DFT results

crystal; symmetry; theory; remark; net moment per formula unit [μB]
tetragonal CoRuAu₂; I4̄m2; GGA-PBEsol; another spin order may be lower; 3.19
orthorhombic LaY₂Sn; Cmcm; r²SCAN; -; 0.99
tetragonal AgZn₂InPo₄; I4̄2m; r²SCAN; -; 0.00
monoclinic NaFe₃Br₉; Cc; r²SCAN+U+rVV10; -; 0.00
hexagonal Pd₂Co₂GeSi; P6̄m2; GGA-PBEsol; "not the ground state; doubtful"; 0.96
tetragonal Sr₂NiWO₆; I4/m; GGA-PBEsol; other calculations of this phase find no net moment; 2.0
tetragonal Li₂BeGeS₄; I4̄; r²SCAN; -; 0.00
monoclinic Nd₂GeO₅; P2₁/c; r²SCAN; 4f moments left out; 0.00
tetragonal NiRuAs; P4/nmm; GGA-PBE; -; 0.8
orthorhombic PaNCl; Pmmn; r²SCAN+rVV10; -; 1.00
orthorhombic Nd₂Rh₂Al; Fdd2; r²SCAN; 4f moments left out; 0.00
tetragonal HoNiBi₂; P4/nmm; r²SCAN; 4f moments left out; 0.00
SrZn2Sb2; P-3m1; r²SCAN; -; 0.00
Hf6ZrTi2; P6/mmm; r²SCAN; -; 0.00
cubic double perovskite Sr2MnWO6; Fm-3m; WC; other calculations of this phase find no net moment; 4.87
orthorhombic SrRuO₃; Pnma; r²SCAN; -; 2.0
Sr2Si5N8; Pmn21; r²SCAN; -; 0.00
monoclinic RbKMoCl₄Br₂; C2; r²SCAN; another spin order may be lower; 2.00
YCd(OH)3Cl2; P21/m; HSE06+D3; -; 0.00
orthorhombic MgAu₄Sn₅; Pmc2₁; r²SCAN; -; 0.00
orthorhombic Cs₂AuAs; Cmcm; r²SCAN+rVV10; -; 0.00
cubic Ho₃Co₄Ga₄; I4̄3m; revTPSS; 4f moments left out; 0.00
monoclinic Hf₃TiN₅; P2₁/m; r²SCAN; -; 0.00
tetragonal Ti₂Co₂Pd₂GaAl; P4̄m2; HSE03; another spin order may be lower; 3.89
EuFe2AsN; Cmcm; r²SCAN; -; 0.00
orthorhombic SrSc₂Sn₂Se; Pmmn; r²SCAN+rVV10; -; 0.00
MgSe; I-43m; r²SCAN+rVV10; -; 0.00
orthorhombic KClO₄; -; HSE; -; 0.00
rhombohedral ZnIn₂SnO₆; R3; r²SCAN; -; 0.00
monoclinic AgMn₃O₂F₆; P2₁/c; r²SCAN; another spin order may be lower; 12.0
tetragonal ScNi₄H₅; I4/m; r²SCAN; -; 0.00
ZrHgSiTe; P4/nmm; r²SCAN+rVV10; -; 0.00